Computed values

[DD-RSH-CAM] Cu2AlBS4 (I-4), Cu vacancy, site 2c at 0 0.5 0.25: transition level ε(0/-1) measured from the VBM = 0.90 eV, transition level ε(0/-1) measured down from the CBM = 2.67 eV
[DFT (r2SCAN)] tetragonal Ti3Pt4Bi2Sb2 (I-42m): phonon contribution to the Helmholtz free energy (T = 50 K) = 28 meV/atom, phonon contribution to the Helmholtz free energy (T = 100 K) = 23 meV/atom, phonon contribution to the Helmholtz free energy (T = 200 K) = 2 meV/atom, phonon contribution to the Helmholtz free energy (T = 298 K) = -31 meV/atom, phonon contribution to the Helmholtz free energy (T = 600 K) = -173 meV/atom, phonon contribution to the Helmholtz free energy (T = 1000 K) = -422 meV/atom
[DFT (r2SCAN)] orthorhombic Gd2B3C2 (Cmmm), (010) surface, film thickness 6.8 Å: net magnetization = 2.1 μB per atom
[DFT (r2SCAN)] Ba2ScIrO6 (Fm-3m), at 300 K: phononic part of the thermal conductivity = 9.0 W/mK, lattice thermal conductivity κ_l in the absence of isotopic disorder = 9.1 W/mK, lattice thermal conductivity at a grain size of 100 nm = 5.5 W/mK, phonon thermal diffusivity D_ph = 3.6 mm²/s, ρc_v = 2.52 MJ/(m³ K), heat-capacity-weighted relative anharmonic linewidth (% of phonon frequency) = 1.8
[r2SCAN+rVV10] Tl2PtCl6 (Fm-3m): compression modulus = 25 GPa
[r2SCAN+U+rVV10] TlAgMnBr4 (P21/m): mean Tl Bader volume = 31.7 Å3, mean Ag Bader volume = 21.4 Å3, mean Mn Bader volume = 14.1 Å3, mean Br Bader volume = 35.0 Å3
[DFT (r2SCAN)] tetragonal Ta3Ru (P4/mmm): volume-normalized absorption cross section of a small nanosphere in water (400–700 nm) = 12 μm²/μm³, volume-normalized absorption cross section of a small nanosphere in water (700–1350 nm) = 4.1 μm²/μm³
[vdW-DF3-opt2] tetragonal ordered Mg0.8Zn0.2O (I4/m): volume = 10 Å3/atom
[r2SCAN+rVV10] hexagonal LaGa2(10-12) deposited on monoclinic SrAl4O7(001): closest atomic contact across the interface = 2.22 Å, interface dipole potential step ΔV = -0.395 eV
[PET-MAD-S 1.6 (machine-learned potential)] rhombohedral Pd2CuSn4 (R-3m), (11-20) in-plane biaxial strain of +3%: volume = 21 Å3/atom
[DFT (r2SCAN)] orthorhombic Zr4V3Mn5 (Amm2): shortest V–Mn bond length = 2.52 Å, shortest Zr–Mn bond length = 2.93 Å, shortest Zr–V bond length = 2.97 Å
[DFT (r2SCAN)] monoclinic MnTi4S8 (C2/m): average partial charge on manganese by Bader partitioning = 1.32 e, average partial charge on titanium by Bader partitioning = 1.80 e, average partial charge on sulfur by Bader partitioning = -1.06 e